Computed values

crystal	space group	system	method	remark	result
monoclinic KZrAsO₅	C2/c, no. 15	-	HSE06	-	calculated smallest direct gap 4.999 eV
trigonal PbSn₂Se₂Te	P3m1, no. 156	-	r2SCAN	doubtful: the cell may not be fully relaxed	calculated smallest direct gap 0.149 eV
cubic Ag₃PO₄	-	-	HSE06	-	calculated smallest direct gap 1.934 eV; median energy of optical transitions 10.61 eV
monoclinic TiSn₃S₆Se₂	C2/m, no. 12	-	HSE06	-	calculated smallest direct gap 1.076 eV
thortveitite (Sc2Si2O7)	C2/m	+3% biaxial strain in the (100) plane	DD-RSH-CAM	-	calculated smallest direct gap 8.682 eV
tetragonal ScB₄P₅	I4̄, no. 82	-	DD-RSH-CAM	-	calculated smallest direct gap 2.283 eV
monoclinic YMoN₃	C2/c, no. 15	-	r2SCAN	-	calculated smallest direct gap 2.555 eV
monoclinic C₂₀H₁₄N₂S₆	P2₁/c, no. 14	at 1.5 GPa	DD-RSH-CAM	-	calculated smallest direct gap 2.175 eV